{"formula": "Ba2ZnBiAs", "sg": "Cmc21", "xc": "r²SCAN+rVV10", "unit cell volume (20 atoms) [Å³]": 678.0}
{"formula": "VTiO4", "sg": "I-4m2, tetragonal", "xc": "GGA-PBE", "unit cell volume (Z = 2) [Å³]": 136.2}
{"formula": "Mo3BaTe3", "sg": "P6_3/m, hexagonal", "xc": "r2SCAN meta-GGA", "unit cell volume (14 atoms) [Å³]": 371.4}
{"formula": "SnTi3C2 MAX phase", "sg": "P6_3/mmc, hexagonal", "xc": "r2SCAN meta-GGA", "unit cell volume [Å³]": 159.2, "number of atoms in the cell": 12}
{"formula": "Na2AgSbO4", "sg": "P2/c", "xc": "GGA-PBEsol", "unit cell volume (Z = 2) [Å³]": 208.0}
{"formula": "NiCl2", "sg": "Fd-3m, cubic", "xc": "r²SCAN+U", "unit cell volume [Å³]": 975.8, "number of formula units Z": 16}
{"formula": "In3PAsN", "sg": "Pm, monoclinic", "xc": "GGA-PBE", "unit cell volume (12 atoms) [Å³]": 281.6}
{"formula": "In12IrLa4", "sg": "Im-3m, cubic", "xc": "r2SCAN meta-GGA", "unit cell volume (Z = 2) [Å³]": 876.9}
{"formula": "ZnSbTe2Cl", "sg": "C2/m", "xc": "HISS", "unit cell volume [Å³]": 586.2, "number of formula units Z": 4, "volume per atom [Å³]": 29.31}
{"formula": "RuZrSrBaO6", "sg": "Pmmm, orthorhombic", "xc": "GGA-PBEsol", "unit cell volume [Å³]": 132.3, "number of atoms in the cell": 10}
{"formula": "Al5AsSb4", "sg": "Cm, monoclinic", "xc": "GGA-PBEsol", "unit cell volume [Å³]": 556.0, "number of formula units Z": 2, "volume per atom [Å³]": 27.80}
{"formula": "Mg3N2", "sg": "R-3c, rhombohedral", "xc": "GGA-PBEsol", "unit cell volume (hexagonal axes, 30 atoms) [Å³]": 360.4, "volume per atom [Å³]": 12.01}